Simulation summary

At the GGA-PBE level, TiHf2SiO8 in I-4m2 shows a unit cell volume of 279.7 Å³ and a number of atoms in the cell of 24.

According to GGA-PBEsol, Cu4Y3Ge4 in Immm has a unit cell volume (22 atoms) of 374.7 Å³.

At the HSE level, alumotantite (TaAlO4) shows a unit cell volume of 239.3 Å³, a number of formula units Z of 4 and a volume per atom of 9.970 Å³.

At the PET-OMat-S (machine-learned potential) level, NiCo5Fe4 in P4/mmm shows a unit cell volume of 113.5 Å³ and a number of atoms in the cell of 10.

At the r²SCAN+D3(BJ)-ATM level, AlCu3 in P6_3/mmc shows a unit cell volume of 95.33 Å³, a number of formula units Z of 2 and a volume per atom of 11.92 Å³.

At the HSE level, Al3ZnHf2 in R-3m shows a unit cell volume (hexagonal axes, 18 atoms) of 305.8 Å³.

According to GGA-PBEsol, K2AuCuO4 in Amm2 has a unit cell volume of 293.8 Å³ and a number of formula units Z of 2.

At the GGA-PBEsol level, WCuAl in Imma shows a unit cell volume (12 atoms) of 158.7 Å³.

At the r²SCAN level, CrNaF3 in Cc shows a unit cell volume of 262.2 Å³ and a number of atoms in the cell of 20.

According to r²SCAN+SOC, CaPdAuZn in R3m has a unit cell volume (hexagonal axes) of 245.1 Å³, a number of atoms in the cell of 12 and a volume per atom of 20.42 Å³.

According to GGA-PBE, HfWTe8 in P422 has a unit cell volume of 306.0 Å³, a number of atoms in the cell of 10 and a volume per atom of 30.60 Å³.

According to r²SCAN+rVV10, HgBiRbCl6 in P-31c has a unit cell volume (18 atoms) of 585.7 Å³.

At the r²SCAN+rVV10 level, SnPb2F6 in P-1 shows a unit cell volume (18 atoms) of 290.7 Å³ and a volume per atom of 16.15 Å³.

At the r²SCAN level, AlSiP3 in Pnma shows a unit cell volume (Z = 4) of 355.8 Å³.

According to GGA-PBEsol, LaIrSiN in P4/nmm has a unit cell volume (8 atoms) of 130.2 Å³ and a volume per atom of 16.27 Å³.

According to r²SCAN, ordered Sn2.5Si0.5N4 in Pm has a unit cell volume of 213.8 Å³ and a number of atoms in the cell of 14.

At the MACE-MPA-0 (machine-learned potential) level, TiLaSi in I4_1md shows a unit cell volume (Z = 4) of 287.4 Å³.

At the PET-OMat-S (machine-learned potential) level, Zn2NdSi2 in I4/mmm shows a unit cell volume (Z = 2) of 183.8 Å³.

According to GGA-PBEsol, CrCo7 in P-6m2 (remark: doubtful) has a unit cell volume (Z = 1) of 82.22 Å³.

According to r²SCAN, L10 CuNi has a unit cell volume of 21.72 Å³ and a number of atoms in the cell of 2.

According to PET-OMAD-S (machine-learned potential), Y2PtAg in P4/mmm has a unit cell volume of 86.82 Å³, a number of atoms in the cell of 4 and a volume per atom of 21.70 Å³.

According to r²SCAN+rVV10, CdSnAsP in I212121 has a unit cell volume of 424.5 Å³ and a number of formula units Z of 4.

At the GGA-PBE level, Ga2V in P6/mmm shows a unit cell volume (Z = 1) of 44.74 Å³.

At the r²SCAN+rVV10 level, MgHg3S4 in I-42m shows a unit cell volume of 396.0 Å³ and a number of formula units Z of 2.

According to GGA-PBE, Co2FeSi in Fm-3m has a unit cell volume (Z = 4) of 179.1 Å³.

At the GFN1-xTB (tight binding) level, HfSi7C8 in Pm shows a unit cell volume (Z = 1) of 189.7 Å³ and a volume per atom of 11.86 Å³.

According to GGA-PBEsol, rocksalt ZnTe in Fm-3m has a unit cell volume of 181.6 Å³, a number of formula units Z of 4 and a volume per atom of 22.70 Å³.

According to GGA-PBEsol, rock-salt GeS in Fm-3m has a unit cell volume of 152.0 Å³, a number of formula units Z of 4 and a volume per atom of 19.00 Å³.

According to rev-vdW-DF2, Sn2HfO6 in P-31m has a unit cell volume of 110.2 Å³ and a number of formula units Z of 1.

At the GGA-PBE level, SrCdSn in P-62m shows a unit cell volume of 268.7 Å³ and a number of atoms in the cell of 9.

According to GGA-PBEsol, AlSr2AsO6 in Fm-3m has a unit cell volume of 430.4 Å³ and a number of atoms in the cell of 40.

At the r²SCAN+SOC level, NaNCO in R3m shows a unit cell volume (hexagonal axes, 12 atoms) of 166.0 Å³.